DFT results

crystal  space group  method  result
α-cadmium(II) sulfate  -  DFT (r2SCAN)  unit cell volume 147.0 Å³; number of atoms in the cell 12; volume per atom 12.25 Å³
demicheleite-(Cl) (bismuth sulfide chloride)  Pnma  r2SCAN+rVV10  cell volume 316.2 Å³; number of formula units Z 4; volume per atom 26.35 Å³
K2Ti5O8N2  C2/m  DFT (r2SCAN)  volume of the conventional unit cell 421.6 Å³; number of atoms in the cell 34; volume per atom 12.40 Å³
orthorhombic TiWSi2  Pmn2_1  rSCAN  volume of the conventional unit cell 115.6 Å³; number of atoms in the cell 8
monoclinic KBiSe2  C2/c  r2SCAN+rVV10  conventional cell volume (32 atoms) 957.1 Å³; volume per atom 29.91 Å³
trigonal Sn2NbSe3Te3  P3m1  r2SCAN+rVV10  unit cell volume (9 atoms) 250.7 Å³
rock-salt strontium telluride  Fm-3m  MACE-MPA-0 (machine-learned potential)  volume of the conventional unit cell (Z = 4) 302.9 Å³; volume per atom 37.87 Å³
monoclinic In5BiSe  P2_1/m  r2SCAN+rVV10  unit cell volume (Z = 8) 1591 Å³; volume per atom 28.41 Å³
monoclinic ordered Sn0.25Si0.75  C2  DFT (r2SCAN)  unit-cell volume 3845 Å³; number of atoms in the cell 160
hexagonal TiSn  P6_3mc  WC  volume of the conventional unit cell 190.5 Å³; number of atoms in the cell 8; volume per atom 23.82 Å³
cubic NaK2P  Fm-3m  PET-MAD-S 1.6 (machine-learned potential)  unit cell volume (Z = 4) 469.4 Å³
cubic Zr3Au4Sn4  P-43m  DFT (r2SCAN)  unit cell volume 267.0 Å³; number of formula units Z 1; volume per atom 24.27 Å³